Computed values

Crystal & Symmetry & Method & Result \\
\hline
Zr2SnS6 & C2/m & vdW-DF3-opt1 & cell volume 406.9 Å³; number of formula units Z 2; volume per atom 22.61 Å³ \\
orthorhombic Ni-Pd-In compound NiPd$_4$In & Cmmm, orthorhombic & r2SCAN & volume of the unit cell 179.7 Å³; number of formula units Z 2 \\
Y2BrCl5 & Cm & r2SCAN+rVV10 & cell volume 490.6 Å³; number of formula units Z 2; volume per atom 30.66 Å³ \\
trigonal Cl2 Eu2 Te1 & P$\bar{3}$m1, trigonal & PBE & cell volume V (5 atoms) 156.5 Å³; volume per atom 31.30 Å³ \\
trigonal copper indium gallium oxide (Cu$_4$In$_3$GaO$_8$) & P$\bar{3}$m1, trigonal & MACE-MPA-0 (machine-learned potential) & unit cell volume 218.2 Å³; number of formula units Z 1; volume per atom 13.64 Å³ \\
Ba4CrAs4 & P42/nmc & r2SCAN+rVV10 & cell volume (Z = 2) 599.4 Å³ \\
cubic copper chromium selenide (CuCr$_2$Se$_4$) & Fd$\bar{3}$m, cubic & LDA & unit cell volume 1034 Å³; number of formula units Z 8 \\
monoclinic Pb2 S2 Sb2 Te3 & Cm, monoclinic & MACE-MPA-0 (machine-learned potential) & cell volume V 607.6 Å³; number of formula units Z 2 \\
trigonal Ge2 In2 O5 & P$\bar{3}$m1, trigonal & LDA & unit cell volume (9 atoms) 116.7 Å³ \\
GdZrP & I4/mmm & r2SCAN & unit cell volume (12 atoms) 256.0 Å³ \\
hexagonal CdTe & P6$_3$mc, hexagonal & r2SCAN & cell volume (Z = 2) 141.1 Å³ \\
monoclinic lead tin telluride (Pb$_5$SnTe$_6$) & C2/m, monoclinic & SCAN & volume of the unit cell (24 atoms) 815.2 Å³ \\
monoclinic cadmium bismuth oxide (Cd$_2$Bi$_2$O$_7$) & C2/m, monoclinic & r2SCAN & unit-cell volume 366.2 Å³; number of formula units Z 2 \\
orthorhombic Al1 As2 In2 Sb1 & Imm2, orthorhombic & SevenNet-0+D3(BJ) (machine-learned potential) & volume of the conventional unit cell 342.1 Å³; number of formula units Z 2 \\
trigonal barium titanium manganese selenide (Ba$_2$TiMnSe$_6$) & P$\bar{3}$m1, trigonal & PET-OMat-S (machine-learned potential) & unit cell volume (Z = 1) 258.1 Å³ \\
GeGa4Te7 & P-3m1 & LDA & unit cell volume (Z = 1) 298.9 Å³; volume per atom 24.91 Å³ \\
tetragonal Ni1 Os2 Pd1 Sn4 Ta4 & I$\bar{4}$, tetragonal & MACE-MPA-0 (machine-learned potential) & unit cell volume 464.2 Å³; number of atoms in the cell 24 \\
tetragonal Nb-V-W compound NbV$_4$W$_5$ & P4/mmm, tetragonal & r2SCAN & unit cell volume 149.0 Å³; number of atoms in the cell 10 \\
MgZn3S4 & P-43m & HSE06 & unit cell volume (8 atoms) 165.0 Å³ \\
CoNiAlSi2 & P2/c & r2SCAN & unit-cell volume (Z = 4) 245.2 Å³ \\
tetragonal thallium nickel zirconium telluride (Tl$_2$NiZrTe$_4$) & I$\bar{4}$2m, tetragonal & PBEsol & unit cell volume 456.6 Å³; number of atoms in the cell 16 \\
rhombohedral lithium bismuth oxide (LiBiO$_3$) & R$\bar{3}$c, rhombohedral & MACE-MPA-0 (machine-learned potential) & unit cell volume (hexagonal axes, 30 atoms) 374.7 Å³ \\
Co3Sn2AgIn2 & R3m & PBEsol & volume of the unit cell (hexagonal axes, 24 atoms) 392.3 Å³ \\
tetragonal strontium iron cobalt phosphide (SrFeCoP$_2$) & I$\bar{4}$m2, tetragonal & PBEsol & unit cell volume 158.5 Å³; number of atoms in the cell 10 \\
rock-salt YN & - & r2SCAN+rVV10 & cell volume V 116.6 Å³; number of atoms in the cell 8 \\
tetragonal Sc-Ni-Pt compound ScNi$_3$Pt$_4$ & I4/mmm, tetragonal & r2SCAN & unit-cell volume 223.8 Å³; number of atoms in the cell 16 \\
GaVS4 & Pnc2 & LDA & cell volume V 202.0 Å³; number of atoms in the cell 12 \\
rhombohedral palladium boride (Pd$_3$B$_2$) & R$\bar{3}$c, rhombohedral & PET-OMAD-S (machine-learned potential) & cell volume (hexagonal axes, 30 atoms) 348.6 Å³; volume per atom 11.62 Å³ \\
monoclinic Hg1 Mg1 S3 Se1 Zn2 & Cm, monoclinic & r2SCANh+SOC & volume of the unit cell (16 atoms) 360.6 Å³; volume per atom 22.54 Å³ \\
orthorhombic Sr-Au-Ga compound Sr$_6$Au$_2$Ga & Fmmm, orthorhombic & r2SCAN+rVV10 & conventional cell volume 1288 Å³; number of formula units Z 4 \\
CdZn4S3Te2 & Imm2 & MACE-MPA-0+D3(BJ) (machine-learned potential) & unit cell volume 476.9 Å³; number of atoms in the cell 20 \\
rhombohedral scandium sodium sulfide (ScNaS$_2$) & R$\bar{3}$m, rhombohedral & PET-OMAD-S (machine-learned potential) & unit cell volume (hexagonal axes) 290.1 Å³; number of atoms in the cell 12; volume per atom 24.17 Å³ \\